Simulation summary

Sn2Ca6NSe (No. 225) | r²SCAN+rVV10 | formation energy relative to the convex hull 76 meV atom⁻¹ | E_coh 3.91 eV atom⁻¹ | density of states at the Fermi energy 0.58 per eV per atom | Sommerfeld parameter γ from the bare DOS at EF 13.6 mJ/(mol K²) | density ρ 3.52 g cm⁻³ | energy of formation including the spin-orbit interaction -1.140 eV atom⁻¹
AuCuPtSc (No. 119) | r²SCAN | formation energy relative to the convex hull 87 meV atom⁻¹ | E_coh 4.97 eV atom⁻¹ | density of states at the Fermi energy 0.36 per eV per atom | Sommerfeld parameter γ from the bare DOS at EF 3.36 mJ/(mol K²) | density ρ 13.18 g cm⁻³ | energy of formation including the spin-orbit interaction -0.719 eV atom⁻¹
Ga2V2Ti (No. 127) | r²SCAN | formation energy relative to the convex hull 99 meV atom⁻¹ | E_coh 4.23 eV atom⁻¹ | density of states at the Fermi energy 0.49 per eV per atom | Sommerfeld parameter γ from the bare DOS at EF 5.75 mJ/(mol K²) | density ρ 6.36 g cm⁻³
GaCa2Ge2 (No. 127) | r²SCAN | formation energy relative to the convex hull 108 meV atom⁻¹ | E_coh 3.52 eV atom⁻¹ | density of states at the Fermi energy 0.39 per eV per atom | Sommerfeld parameter γ from the bare DOS at EF 4.60 mJ/(mol K²) | density ρ 4.36 g cm⁻³